Computed values

| Crystal | Space group | Method | Result |
|---|---|---|---|
| LiInF4 | Pbcn | r²SCAN | volume of the conventional unit cell (Z = 4) 333.4 Å³; volume per atom 13.89 Å³ |
| TiPtS2Se2 | P-3m1 | rev-vdW-DF2 | volume of the conventional unit cell 121.9 Å³; number of atoms in the cell 6 |